* orthorhombic Sr₂Co₂O₅ in No. 65: HSE cell volume V (18 atoms) 226.4 Å³, volume per atom 12.58 Å³
* Ruddlesden-Popper strontium orthostannate in No. 139: PET-OMat-S (machine-learned potential) cell volume 215.2 Å³, number of atoms in the cell 14